Simulation summary

- TaN (100)/1L-PdS₂ contact: r2SCAN+rVV10 (remark: the sheet didn't stay whole) spacing 2.468 Å, work function of the contact 3.097 eV